PbRb₂Cl₄F₂ [C2/m]
functional: r²SCAN+rVV10
principal EFG component Vzz at the Cl site: 18.4 ×10²¹ V/m²
EFG asymmetry parameter η at the Cl site: 0.09
abs(CQ) for Cl: 36.3 MHz
highest zero-field quadrupole resonance frequency of the Cl nuclei: 18.2 MHz
principal EFG component Vzz at the F site: 13.8 ×10²¹ V/m²
EFG asymmetry parameter η at the F site: 0.13

SnBiAs2 [R-3m]
functional: r²SCAN+rVV10
principal EFG component Vzz at the Sn site: 0.89 ×10²¹ V/m²
EFG asymmetry parameter η at the Sn site: 0.00
principal EFG component Vzz at the Bi site: -0.59 ×10²¹ V/m²
EFG asymmetry parameter η at the Bi site: 0.00
abs(CQ) for Bi: 6.05 MHz
highest zero-field quadrupole resonance frequency of the Bi nuclei: 1.01 MHz

SnAgSe₂ [P4/mmm]
functional: r2SCAN
principal EFG component Vzz at the Ag site: 0.75 ×10²¹ V/m²
EFG asymmetry parameter η at the Ag site: 0.00
principal EFG component Vzz at the Sn site: -5.43 ×10²¹ V/m²
EFG asymmetry parameter η at the Sn site: 0.00

VCdKCl₆ [Cc]
functional: r²SCAN+U+rVV10
principal EFG component Vzz at the V site: 7.20 ×10²¹ V/m²
EFG asymmetry parameter η at the V site: 0.49
abs(CQ) for V: 9.05 MHz
highest zero-field quadrupole resonance frequency of the V nuclei: 1.89 MHz

AuNiTi [I4mm]
functional: r2SCAN
principal EFG component Vzz at the Ti site: 0.45 ×10²¹ V/m²
EFG asymmetry parameter η at the Ti site: 0.00
abs(CQ) for Ti: 2.67 MHz
highest zero-field quadrupole resonance frequency of the Ti nuclei: 0.572 MHz
principal EFG component Vzz at the Ni site: -3.18 ×10²¹ V/m²
EFG asymmetry parameter η at the Ni site: 0.00

MgCl₂·12H₂O [P2₁/c]
functional: r²SCAN+rVV10
principal EFG component Vzz at the Mg site: -0.22 ×10²¹ V/m²
EFG asymmetry parameter η at the Mg site: 0.70
abs(CQ) for Mg: 1.04 MHz
highest zero-field quadrupole resonance frequency of the Mg nuclei: 0.290 MHz
principal EFG component Vzz at the Cl site: -1.20 ×10²¹ V/m²
EFG asymmetry parameter η at the Cl site: 0.91

MgPtZn2 [Pnma]
functional: r2SCAN
principal EFG component Vzz at the Mg site: 2.82 ×10²¹ V/m²
EFG asymmetry parameter η at the Mg site: 0.94
abs(CQ) for Mg: 13.6 MHz
highest zero-field quadrupole resonance frequency of the Mg nuclei: 3.63 MHz
principal EFG component Vzz at the Zn site: 9.05 ×10²¹ V/m²
EFG asymmetry parameter η at the Zn site: 0.77

Sn₃PtPdRhLa₃ [P6̄]
functional: r2SCAN
principal EFG component Vzz at the Pd site: 19.8 ×10²¹ V/m²
EFG asymmetry parameter η at the Pd site: 0.00
abs(CQ) for Pd: 315 MHz
highest zero-field quadrupole resonance frequency of the Pd nuclei: 94.6 MHz
principal EFG component Vzz at the Sn site: 10.7 ×10²¹ V/m²
EFG asymmetry parameter η at the Sn site: 0.97